[HSE06] orthorhombic Ga5N2P3 (Imm2): unit cell volume (20 atoms) = 326.1 Å³
[PBEsol] orthorhombic LaRhGe (Pnma): unit cell volume (12 atoms) = 236.6 Å³